Calculated properties

[RPBE] Chevrel-phase Mo₃Se₄(101̄1) surface: DFT-RPBE adsorption energy E_ads of O = 0.48 eV, RPBE Ead(CO) = -1.12 eV, ΔE_O* − ΔE_CO* from RPBE = 1.60 eV